| formula | symmetry | method | incompressibility [GPa] |
|---|---|---|---|
| Sr<sub>2</sub>Fe<sub>2</sub>O<sub>5</sub> | Pbam | r²SCAN+U | 123 |
| Mg2HgCdSe4 | P31m | PET-OMat-S+D3(BJ) (machine-learned potential) | 49 |